At the r2SCAN meta-GGA level, Hf4AlSnC2 (No. 187) shows an elastic constant (C11) of 292 GPa, an elastic constant (C12) of 70.7 GPa, an elastic constant (C13) of 80.7 GPa, an elastic constant (C33) of 275 GPa and an elastic constant (C44) of 108 GPa.
According to r2SCAN+rVV10, non-crystalline HfO2-Y2O3-TiO2 (molar ratio 80:8.1:11.9) (remark: a learned potential made the glass) has an electronic dielectric constant of 4.46 and a static dielectric constant of 19.9.
In experiments on Ge3N4 (phase not stated), the formation enthalpy is -15.7 kcal/mol, or -0.0973 eV/atom (298 K). At the MS2 level, γ-Ge3N4 (Fd-3m) shows an energy of formation of -0.05 eV per atom.
At the r2SCAN meta-GGA level, RhPt2 (No. 71) shows a resistivity times mean free path along worst axis of 6.17 ×10⁻¹⁶ Ω m² and a spin polarisation of current of 6 %.
According to r2SCAN+U, Ba2CoTaO6 (Immm) has a mean Bader basin volume (Ba) of 20.7 Å³, a mean Bader basin volume (Co) of 7.8 Å³, a mean Bader basin volume (Ta) of 8.9 Å³ and a mean Bader basin volume (O) of 12.4 Å³.
According to r2SCAN+rVV10 shifted to the HSE06 gap, RbBaPuCl6 (P-31c) has a refractive index at long wavelengths of 1.59, an electronic permittivity of 2.52, a refractive index at 589 nm of 1.60, a birefringence at long wavelengths of 0.036, a birefringence at 589 nm of 0.038 and a Abbe number of 55.
According to r2SCAN meta-GGA, LiPt2 (No. 227) has an interband ε2 (0.5 eV) of 26, an interband ε2 (0.75 eV) of 51, an interband ε2 (1 eV) of 41, an interband ε2 (1.25 eV) of 35, an interband ε2 (1.5 eV) of 47 and an interband ε2 (2 eV) of 26.
When W2B (γ, tetragonal, I4/mcm) is measured, the density is 17.14 g/cm³. According to r2SCAN meta-GGA, ditungsten boride (W2B) (No. 70) has a density of 17.08 g/cm³, an energy above competing phases of 11 meV/atom, a cohesive energy of 7.63 eV/atom and a states at Fermi level of 0.48 per eV per atom.
According to r2SCAN meta-GGA, RbSm3F10 (No. 225) has a mean phonon frequency (Rb) of 76 cm-1, a mean phonon frequency (Sm) of 156 cm-1 and a mean phonon frequency (F) of 272 cm-1.
According to GGA-PBEsol, Hf4Pd4TlInSb2 (No. 82) has a volume of 20.7 Å³ per atom.
At the r2SCAN meta-GGA level, Cu6AlGe (No. 25) shows a resistivity at 300 K (a) of 4.7 μΩ cm, a resistivity at 300 K (b) of 7.3 μΩ cm and a resistivity at 300 K (c) of 8.2 μΩ cm.
According to r2SCAN meta-GGA, LaRh3B2 (No. 191) has a bulk modulus of 210 GPa.
At the r2SCAN meta-GGA level, Sc2SbS (No. 62) (remark: metallic, and in good metals electrons carry most of the heat) shows a bulk over shear modulus of 1.58, a longitudinal sound speed of 5.77 km/s, a transverse sound speed of 3.38 km/s, a mean sound speed of 3.75 km/s, a Debye temperature of 398 K and a minimum lattice thermal conductivity of 0.89 W/(m K).
At the r2SCAN meta-GGA level, NbFe3Al2 (C2/m) shows a states at the Fermi level per eV per atom of its element (Nb 4d) of 0.29, a states at the Fermi level per eV per atom of its element (Fe 3d) of 0.91 and a states at the Fermi level per eV per atom of its element (Al 3p) of 0.18.
According to r2SCAN+rVV10, SrHg(110) deposited on titanium trisulfide (001) (remark: this method failed a lab check: work of separation) has a work of separation of 1.35 J/m².
According to r2SCAN meta-GGA, K4Si23 (Pm-3n) has an elastic constant (C11) of 152 GPa, an elastic constant (C12) of 44.8 GPa and an elastic constant (C44) of 64.9 GPa.
According to r2SCAN meta-GGA, RbBiCu2F8 (No. 97) has an energy above hull of 30 meV/atom, a cohesive energy of 3.78 eV/atom, a density of 5.31 g/cm³ and a formation energy with spin-orbit coupling of -2.239 eV/atom.
According to r2SCAN meta-GGA, SnNbO4 (No. 8) has an electron density of states mass of 2.9 m_e, an effective density of conduction states at 300 K of 1.2e+20 per cm³, a distance to the next conduction band of 0.69 eV, a hole mass of 2.5 m_e, a hole density of states mass of 4.1 m_e and an effective density of valence states at 300 K of 2.1e+20 per cm³.
According to r2SCAN+U, Ca2MnF6 (P42/mnm) has a bulk modulus of 79 GPa.
At the RPA+ on r2SCAN's orbitals level, As migration by the interstitial mechanism in HfO2 (polar orthorhombic, charge -1) (remark: this method missed its lab check) shows a migration barrier (along [1 0 0]) of 0.57 eV.
According to r2SCAN+U, LaV(PO4)2 (No. 5) has a vibrational free energy (50 K) of 89 meV/atom, a vibrational free energy (100 K) of 88 meV/atom, a vibrational free energy (200 K) of 80 meV/atom, a vibrational free energy (298 K) of 65 meV/atom, a vibrational free energy (600 K) of -10 meV/atom and a vibrational free energy (1000 K) of -162 meV/atom.
According to r2SCAN + SOC, SnB2S4 (No. 66) has a undoped conductivity over relaxation time (900 K) of 0.00014 ×10¹⁸ per Ω m s.
At the GFN1-xTB (tight binding) level, GeSn9 (No. 160) (ε_biax = +3% in the (0001) plane) shows a lowest optical phonon at the zone centre (negative if imaginary) of 23.54 cm⁻¹.
According to r2SCAN shifted to the HSE06 gap + SOC, lithium tetraiodoaluminate (LiAlI4) (No. 82) has an onset of direct absorption at 1 per μm of 4.46 eV, a theoretical onset above band gap of 0.13 eV, an onset of direct absorption at 10 per μm of 4.70 eV, a direct absorption at 589 nm of 0.00 per μm and an efficiency of an ideal solar cell 0.5 μm thick by direct absorption of 0.0 %.